DFT results

SnTe₃ (Cmcm) by r²SCAN+rVV10 → states at Fermi level with spin-orbit coupling 0.58 per eV per atom
CuPd₆Zn₅ (Cmmm) by DFT-r2SCAN → colour CIELAB (L*) 80, colour CIELAB (a*) 2, colour CIELAB (b*) 4, colour CIELAB (C*) 4
Na₂RbSc₃Te₆ (Cm) by PET-OMAD-S (machine-learned potential) → lowest optical phonon at the zone centre (negative if imaginary) 60.69 cm⁻¹
BaSrMg4Ag6 (P6/mmm), +1.5% biaxial strain in the (10-10) plane by DFT-HSE06 → density of states within about 0.4 eV of the Fermi level 0.401 states/eV per atom
Al₆Cr₆Mn (Immm) by DFT-r2SCAN (remark: doubtful) → net magnetic moment 0.3 μB per atom
Pd₆ScTi (P4/mmm) by OFR2 (remark: doubtful) → density of states within about 0.2 eV of the Fermi level 0.537 states/eV per atom
K₂Se₅U₂ (Cmce) by r²SCAN+rVV10 → energy above hull 2 meV/atom, cohesive energy 4.62 eV/atom, density 6.31 g/cm³
B₂CdTe₄ (I422) by DFT-PBEsol → density of states within about 0.2 eV of the Fermi level 0.155 states/eV per atom
Cd4SbAsBr2 (I-4) by PET-OMat-S (machine-learned potential) → elastic constant C44 8.13 GPa, Poisson's ratio (Hill average) 0.364
CeCmV2O8 (I-4m2) by r²SCAN+U → other spins edge below the valence band top 3.07 eV, other spins edge above the conduction band bottom 0.19 eV
Ba3SnP3 (P21/c) by r²SCAN+rVV10 → binding energy of a hydrogen-like acceptor 16.3 meV, orbital radius of a hydrogen-like acceptor 17.1 Å, binding energy of a hydrogen-like donor 20.7 meV, orbital radius of a hydrogen-like donor 13.7 Å, static permittivity that screens a point charge 25.2
Na7Co2O6 (C2/c) by DFT-r2SCAN (remark: in its own antiferromagnetic order) → net magnetic moment 0.0 μB per atom
AsGa₃InSb₃ (Pm) by PET-MAD-S 1.6 (machine-learned potential) → bulk modulus 49 GPa
rock-salt lanthanum monosulfide (Fm3̄m) by optB88-vdW (remark: the same as its TO mode, since it is a metal in this method) → LO phonon at Γ 259 cm⁻¹
Ca₂InO₆Os (P2₁/c) by DFT-r2SCAN → volume 12 Å³ per atom
AgGaMg₂Te₄ (I4̄2m), at 300 K by r²SCAN+rVV10 → frequency below which heat is carried (50%) 24 cm-1, frequency below which heat is carried (90%) 67 cm-1
Au₂Ca₂Ga₃In (Cm) by DFT-r2SCAN → interband ε2 (3 eV) 15, interband ε2 (5 eV) 5.2
Ag2Al2TeS3 (C2), holes by r²SCAN+SOC → highest power factor over relaxation time (300 K) 19 ×10¹⁰ W/(m K² s), highest power factor over relaxation time (600 K) 24 ×10¹⁰ W/(m K² s), highest power factor over relaxation time (900 K) 24 ×10¹⁰ W/(m K² s)
MnNi₆Ta (P4/mmm) by DFT-r2SCAN → formation energy -0.3 eV per atom
NiAs-type PtSn (P63/mmc), +1.5% biaxial strain in the (0001) plane, other dimensions held by DFT-r2SCAN → mean distance to the nearest neighbour 2.761 Å, shortest distance from Pt to its first shell of neighbours 2.739 Å, longest distance from Pt to its first shell of neighbours 2.784 Å
F₆Fr₂InNa(110) (Fm3̄m), 9.5 Å film by HISS → calculated band gap 7.8 eV
NaScCl4 (Pbcn), electrons by r²SCAN+SOC (remark: The electrons are so heavy that they may hop rather than move in bands, which the calculation assumes) → Seebeck coefficient at 600 K (doping 1e+18 per cm³) -814 μV/K, Seebeck coefficient at 600 K (doping 1e+19 per cm³) -615 μV/K, Seebeck coefficient at 600 K (doping 1e+20 per cm³) -417 μV/K, Seebeck coefficient at 600 K (doping 1e+21 per cm³) -216 μV/K
CaF₆Pu (Fm3̄m) by DFT-r2SCAN → net magnetic moment 0.5 μB per atom
Na3Y2MoO6 (C2/m) by r²SCAN+U → nearest neighbours (Mo–O) 2.19 Å, nearest neighbours (Y–O) 2.27 Å, nearest neighbours (Na–O) 2.41 Å
DyOF (R-3m) by DFT-r2SCAN (remark: 4f levels left out) → energy above hull 0.0 meV/atom, density 8.40 g/cm³ [experiment: DyOF (phase not stated): density 8.18 g/cm³]
Sb₂Sc₅Sn₂ (Cmce) by DFT-r2SCAN → sizes of spin moments (with spin-orbit coupling, Sc) 0.15 μB, net spin moment (with spin-orbit coupling) 1.20 μB per formula unit
AsO2 (Pnma), interstitial H, in the growth that favours it most by r²SCAN+rVV10 with HSE06 band edges → formation energy with Fermi level at valence band top (charge +1) -1.54 eV, formation energy with Fermi level at valence band top (charge 0) 2.04 eV, formation energy with Fermi level at valence band top (charge -1) 4.38 eV
Mg₀.₉₁₇Ni₀.₀₈₃Ta₂O₆ (P4₂/mnm), random solid solution by r²SCAN+U → mean sizes of spin moments in atomic spheres (Ni) 1.71 μB
PTe₂Y₃ (P3̄m1) by r²SCAN+rVV10 → volume 27 Å³ per atom
BaZnS2 (Pnma) by r²SCAN+SOC → valence spin splitting 0.00 meV, valence spin splitting coefficient α 0.00 eV Å, conduction spin splitting 0.00 meV, conduction spin splitting coefficient α 0.00 eV Å
Cd₂MgSe₄Zn (P3m1), Bi incorporated on the Se sublattice (Bi_Se) (next to 3 Mg and 1 Zn), 1 in 16 by HLE17 → largest spin moment on one atom 0.395 μB
orthorhombic Na₂S₅(110)/tetragonal CuInS₂(110) heterointerface by r²SCAN+rVV10 with HSE06 band edges → valence offset (film less substrate) -0.509 eV, conduction offset (film less substrate) 1.08 eV